Simulation summary

When Br8 Pu1 Tl2 U1 (#10) is calculated with r²SCAN+U, the U-projected spin moment magnitude from a calculation with spin-orbit coupling is 2.65 μ_B and the Pu-projected spin moment magnitude from a calculation with spin-orbit coupling is 4.63 μ_B.

When Ba3Nb2O8 (0001) [R-3m]/PbS (100) [Fm-3m] is calculated with r²SCAN+rVV10, the interface separation energy is 0.51 J m-2, the closest atomic contact across the interface is 2.39 Å and the interface dipole is -2.17 eV.

When YAg3Se3 (R-3) is calculated with r2SCAN, the calculated Eg (direct) is 1.14 eV.

We ran r2SCAN on BaGeN2 (Cmce) and found that its electron Fröhlich coupling constant is 1.41, its electron-polaron binding energy Eb is 65 meV, its e⁻ polaron eff. mass is 0.45 m_0, its αh is 2.87, its polaron binding energy Ep (holes) is 133 meV and its polaron effective mass mp* (holes) is 2.6 m_0.

We ran r²SCAN+rVV10 on Sb2Se3 (100) [Pnma]/YScO3 (001) [Pnma] and found that its interface separation energy is 0.63 J m-2, its closest atomic contact across the interface is 2.11 Å and its interface dipole is 0.35 eV.

We ran MACE-MPA-0 (machine-learned potential) on K3 Sb1 Te3 (#160) and found that its lowest optical phonon frequency at Γ (imaginary shown as negative) is 39.35 cm⁻¹.

When rock-salt gallium(II) telluride (#225) (-2% uniaxial strain along [111]) is calculated with r2SCAN, the lowest optical phonon frequency at Γ (imaginary shown as negative) is 70.81 cm⁻¹.

We ran PBEsol on As1 B2 Ga2 Sb3 (#160) and found that its lowest optical phonon frequency at Γ (imaginary shown as negative) is 43.32 cm⁻¹.

We ran PBEsol on gallium-site lead (PbGa) in Cu2 Ga2 S3 Te1 (#5) (1 in 8) and found that its calculated widest band gap in the vicinity of the Fermi level is 0.671 eV and its calculated energy of the lowest unoccupied state relative to the highest occupied state is 0.000 eV.

We ran HSE06+SOC on the In0.5Al0.1875Ga0.3125As–In0.1875Al0.75Ga0.0625As0.8125Sb0.1875 heterointerface on a (001) InP substrate and found that its CBM of In0.1875Al0.75Ga0.0625As0.8125Sb0.1875 relative to In0.5Al0.1875Ga0.3125As is 0.679 eV, its VBM of In0.5Al0.1875Ga0.3125As relative to In0.1875Al0.75Ga0.0625As0.8125Sb0.1875 is 0.0565 eV, its calculated band gap of In0.5Al0.1875Ga0.3125As is 0.931 eV and its calculated band gap of In0.1875Al0.75Ga0.0625As0.8125Sb0.1875 is 1.67 eV.

We ran r2SCAN on Ru1 Ta2 (#123) and found that its phonon-limited in-plane resistivity ρab at room temperature is 41.53 μΩ·cm, its c-axis ρe-ph at room temperature is 89.77 μΩ·cm, its total EPC strength λ is 0.704 and its electron mean free path at room temperature is 3.418 nm.

We ran r2SCAN on Sr5Cu2O8 (I4/mmm) and found that its first moment of the normalized strontium partial phonon density of states is 142 cm⁻¹, its first moment of the normalized copper partial phonon density of states is 269 cm⁻¹ and its first moment of the normalized oxygen partial phonon density of states is 380 cm⁻¹.